First-principles data

[MACE-MPA-0 (machine-learned potential)] Ca2In3 [Fdd2]: cell volume (40 atoms) = 1142 Å³
[DFT-PBEsol] BeCd2Te3 [P3m1]: cell volume = 359.9 Å³, number of atoms in the cell = 12, volume per atom = 29.99 Å³